Simulation summary

With r²SCAN+rVV10, we obtain for C4H7N3O3 in P2_1/c, No. 14 an avg. Bader charge (C) of 0.55 e, an avg. Bader charge (H) of 0.20 e, an avg. Bader charge (O) of -0.58 e and an avg. Bader charge (N) of -0.61 e.

With r2SCAN, we obtain for Ag4 Ge1 Mg5 in P4/mmm, No. 123 an avg. Bader charge (Mg) of 1.56 e, an avg. Bader charge (Ag) of -1.54 e and an avg. Bader charge (Ge) of -1.63 e.